Simulation summary

## tetragonal ordered Hf0.5Ti0.5PtCuIn (No. 82)
DFT-r2SCAN results
density of states within about 0.4 eV of the Fermi level: 0.401 states/eV per atom